First-principles data

Formula  Symmetry  Case  Functional  Remark  Result
C28H30O2S2  P-1  at 1 GPa  PET-MAD-S 1.6+D3(BJ) (machine-learned potential)  -  lowest optical phonon at the zone centre (negative if imaginary) 38.38 cm⁻¹
C1 Si11  Pmm2  Sn replacing Si (SnSi) (site 5 of 7), on 1 of 44 sublattice sites  B3PW91  doubtful  calculated widest gap near the Fermi level 0.509 eV; calculated gap between filled and empty levels 0.509 eV
Ag2GaSnSe4  I-4  -  r2SCAN+rVV10  -  field gradient Vzz (Ga) 0.52 ×10²¹ V/m²; field gradient's asymmetry (Ga) 0.00; quadrupole coupling size (Ga) 2.16 MHz; highest NQR line (Ga) 1.08 MHz; field gradient Vzz (Sn) -1.80 ×10²¹ V/m²; field gradient's asymmetry (Sn) 0.00
stannite-type Cu2ZnSiS4  -  Si vacancy (VSi)  r2SCAN with HSE06 band edges  -  unpaired electrons (charge +2) 0.00; unpaired electrons (charge 0) 0.00; unpaired electrons (charge -3) 1; unpaired electrons (charge -4) 0.00
Lu1 Nb1 O8 Zr2  C2  temperature: 300  Boltzmann equation in PET-MAD, on a structure that the potential relaxed and DFT didn't  -  mean lattice thermal conductivity at 300 K by the Boltzmann equation in a learned potential 1.92 W/(m K); mean width of the phonons, as a share of their frequency, at 300 K by the Boltzmann equation in a learned potential 4.50 %
Ag1 Fe1 Pt4  P4/mmm  -  r²SCAN  -  plasma frequency 6.81 eV; rms Fermi velocity 6.81 ×10⁵ m/s; resistivity times mean free path 7.84 ×10⁻¹⁶ Ω m²; lowest plasma frequency 4.12 eV; highest plasma frequency 7.82 eV; resistivity times mean free path along best axis 5.90 ×10⁻¹⁶ Ω m²
Al1 Cu2 Ga1 Te4  I-42m  at 300 kelvin  r2SCAN+rVV10  -  frequency below which heat is carried in 100 nm grains (50%) 52 cm-1; frequency below which heat is carried in 100 nm grains (90%) 104 cm-1
Nb3 Te4  P63/m  Au replacing Nb (AuNb), on 1 of 12 sublattice sites  HSE06  -  density of states within about 0.4 eV of the Fermi level 0.233 states/eV per atom